r²SCAN+rVV10 gives RbLi3Cl4 [Pmmm] a cell volume of 168.4 Å³ and a number of formula units Z of 1.
SevenNet-0 (machine-learned potential) predicts that monoclinic Mg3Pt7 [C2/m, no. 12] has a volume of the conventional unit cell of 314.0 Å³ and a number of atoms in the cell of 20.
CHGNet 0.3.0 (machine-learned potential) predicts that V2CB [P4/mmm] has a unit cell volume (4 atoms) of 37.60 Å³.
r²SCAN predicts that tetragonal Sc2CoIn8 [P4/mmm, no. 123] has a unit cell volume of 237.2 Å³, a number of formula units Z of 1 and a volume per atom of 21.56 Å³.